r2SCAN meta-GGA gives delafossite CrPdO2 a Cr–O nearest-neighbor distance of 1.97 Å and a Pd–O nearest-neighbor distance of 2.01 Å. GW (G₀W₀@r2SCAN) predicts that CaK2Br4 (space group I4/mmm, #139) (at the lattice parameters of Rb2CaBr4) has a calculated lowest direct band-gap energy E_dir of 6.673 eV. r2SCAN meta-GGA gives ordered Si0.5Ge1.5N2O (space group P1, #1) a mean atomic volume of 13 Å^3/atom. r2SCAN meta-GGA predicts that IrRh5 (space group P4/mmm, #123) has an unscreened plasma frequency of 9.12 eV, an rms Fermi velocity ⟨v_F²⟩^(1/2) of 6.17 ×10⁵ m/s, an interconnect figure of merit ρλ of 3.84 ×10⁻¹⁶ Ω m², a min. plasma freq. of 8.65 eV, a maximum plasma frequency of 9.34 eV and a resistivity scaling figure of merit ρλ for the best axis of 3.64 ×10⁻¹⁶ Ω m². r2SCAN meta-GGA predicts that Sc5Pd4Sn (space group P4/mmm) has an imaginary part of the dielectric constant due to interband transitions at 0.5 eV of 68, an imaginary part of the dielectric constant due to interband transitions at 0.75 eV of 34, an imaginary part of the dielectric constant due to interband transitions at 1 eV of 25, an imaginary part of the dielectric constant due to interband transitions at 1.25 eV of 20, an imaginary part of the dielectric constant due to interband transitions at 1.5 eV of 15 and an imaginary part of the dielectric constant due to interband transitions at 2 eV of 9.6. HSE06 hybrid DFT predicts that InCsBr2 (space group C2/c, #15) (remark: doubtful: it relaxed to a cell whose proportions differ from the given one's by over 8%) has a calculated band gap of 3.3 eV. r2SCAN+U gives MgCeKBr6 (space group P-31c, #163) an E(VB) − E(VB−1) in the spin channel of the valence-band maximum of 0.00 eV and a ΔE to VB top of opposite spin of 1.40 eV. r2SCAN meta-GGA predicts that AlNb2 (space group P42/mnm, #136) has a √⟨u²⟩ per Cartesian component for Nb at 0 K of 0.035 Å and a √⟨u²⟩ per Cartesian component for Al at 0 K of 0.048 Å. r2SCAN+U gives CrMnNaF6 (space group P321, #150) (evaluated at temperature T = 600 K) a phonon frequency at 50% of cumulative κ_lat (grain size 100 nm) of 45 cm-1 and a phonon frequency at 90% of cumulative κ_lat (grain size 100 nm) of 158 cm-1. r2SCAN meta-GGA gives Sr2Zn3Si (space group Fmmm) an imaginary part of the dielectric constant due to interband transitions at 3 eV of 5.4 and an imaginary part of the dielectric constant due to interband transitions at 5 eV of 4.9. r2SCAN+rVV10 with HSE06 band edges predicts that a bilayer with antimonene on top of In2Se3-oct (remark: unreliable, as it has next to no gap) has a conduction band offset (antimonene relative to In2Se3-oct) of 1.39 eV. r2SCAN+U predicts that PuCsBr2Cl6 (space group P-1, #2) has a saturation magnetic polarisation Js of 0.098 T.